{"formula": "Mg2Ag5Sn", "sg": "Pbam", "xc": "r2SCAN+rVV10", "cell volume [Å³]": 289.4, "number of formula units Z": 2}
{"formula": "V3CrO8", "sg": "C2/m", "xc": "DFT (PBE)", "cell volume (Z = 2) [Å³]": 238.5, "volume per atom [Å³]": 9.937}
{"formula": "Ru2FeGa", "sg": "P4/mmm", "xc": "DFT (r2SCAN)", "cell volume (Z = 1) [Å³]": 52.64, "volume per atom [Å³]": 13.16}
{"formula": "Ba", "sg": "Fm-3m", "xc": "DFT (r2SCAN)", "volume of the conventional unit cell [Å³]": 268.3, "number of atoms in the cell": 4}